r2SCAN meta-GGA run on NaPdAu3C6N6 (space group P312) finished: conventional cell volume = 284.8 Å³, number of formula units Z = 1
r2SCAN meta-GGA run on LaNiC (space group P42/mmc) finished: conventional cell volume = 103.7 Å³, number of atoms in the cell = 6
r2SCAN meta-GGA run on MnCo2Al (space group Pm-3m) finished: unit cell volume = 184.3 Å³, number of formula units Z = 4
SevenNet-l3i5 (machine-learned potential) run on Y6AlN7 (space group C2/m) finished: cell volume V = 394.9 Å³, number of atoms in the cell = 28